First-principles data

- Zn3SSeTe (space group #44): DFT-PBEsol unit cell volume 276.4 Å³, number of atoms in the cell 12, volume per atom 23.03 Å³
- Sc6PdP2Se3 (space group #12): DFT-r2SCAN volume of the conventional unit cell 475.9 Å³, number of formula units Z 2
- Cs2Sc15In14Te31 (space group #146): r2SCAN+rVV10 unit-cell volume (hexagonal axes, 372 atoms) 11500 Å³
- Pb6C5Ge (space group #156): r2SCAN+rVV10 cell volume 244.6 Å³, number of formula units Z 1, volume per atom 20.38 Å³